Calculations on Y$_3$C (space group Immm, no. 71) with PET-OMat-S (machine-learned potential) yield a conventional cell volume (Z = 2) of 203.8 Å³.

Calculations on Y$_4$NO$_3$ (space group Pm$\bar{3}$m, no. 221) with hybrid DFT (HSE06) yield a conventional cell volume of 110.5 Å³, a number of formula units Z of 1 and a volume per atom of 13.82 Å³.

With DFT (PBEsol), we obtain for full-Heusler SnPd$_2$Mn a conventional cell volume of 252.6 Å³, a number of formula units Z of 4 and a volume per atom of 15.79 Å³.

Calculations on InBNSb (space group R3m, no. 160) with DFT (PBEsol) yield a conventional cell volume (hexagonal axes) of 205.0 Å³, a number of formula units Z of 3 and a volume per atom of 17.08 Å³.

With DFT (PBE), we obtain for Ag$_3$P (space group P6$_3$/mmc, no. 194) a conventional cell volume of 144.1 Å³ and a number of atoms in the cell of 8.

With r²SCAN+U, we obtain for Cu4Hf3O8 (space group R-3m) a conventional cell volume (hexagonal axes) of 628.2 Å³ and a number of atoms in the cell of 45.

With DFT (PBEsol), we obtain for HfTa6Al (space group Pm-3) a conventional cell volume of 142.6 Å³ and a number of atoms in the cell of 8.

Calculations on ScAlN2 (space group C2/m) with PET-OMat-S+D3(BJ) (machine-learned potential) yield a conventional cell volume of 183.7 Å³ and a number of formula units Z of 4.

Calculations on In$_{11}$Ta$_5$ (space group P4mm, no. 99) with DFT (r2SCAN) yield a conventional cell volume (16 atoms) of 327.9 Å³.

With vdW-DF3-opt2, we obtain for β-Mo$_2$N a conventional cell volume of 143.3 Å³, a number of atoms in the cell of 12 and a volume per atom of 11.94 Å³.

With r²SCAN+D3(BJ), we obtain for wurtzite CdS (space group P6$_3$mc, no. 186) a conventional cell volume of 100.1 Å³ and a number of formula units Z of 2.

Calculations on PbH$_3$Br (space group Cmc2$_1$, no. 36) with DFT-LDA yield a conventional cell volume of 342.5 Å³ and a number of formula units Z of 4.